DFT results

* monoclinic F6 Mn2 Sr1 (C2/m): PBEsol (remark: not the ground state) Debye temperature ΘD from the average sound velocity 291.5 K
* tetragonal As3 Ga5 P2 (I-4m2): PBEsol Debye temperature ΘD from the average sound velocity 368.6 K
* tetragonal Al1 Cd1 Cu1 Hg1 S4 (I-4): r2SCAN Debye temperature ΘD from the average sound velocity 264.2 K
* orthorhombic B2 Ga2 Ru3 (Cmmm): HSE06 Debye temperature ΘD from the average sound velocity 411.7 K
* monoclinic Ba3 Ge3 Pb2 Si1 Sr3 (C2): PBEsol Debye temperature ΘD from the average sound velocity 199.2 K
* tetragonal Au2 Mg1 Ta1 (P4/mmm): PBEsol Debye temperature ΘD from the average sound velocity 246.5 K
* monoclinic Ca1 Cl2 Hg1 O2 Pb1 (Cm): HSE06 Debye temperature ΘD from the average sound velocity 199.9 K
* orthorhombic N1 Y3 Zn1 (Cmcm): PBEsol Debye temperature ΘD from the average sound velocity 331.3 K
* monoclinic Al1 Ga1 O8 V2 (C2/m): PET-OMAD-S (machine-learned potential) Debye temperature ΘD from the average sound velocity 585.8 K
* tetragonal Ag1 Sc1 Y1 Zn1 (P4mm): PBEsol Debye temperature ΘD from the average sound velocity 278.9 K
* orthorhombic Al1 H2 K1 (Cmcm): PBEsol Debye temperature ΘD from the average sound velocity 345.4 K
* tetragonal In1 O1 Se2 Y1 (P4/nmm): PBEsol Debye temperature ΘD from the average sound velocity 283.9 K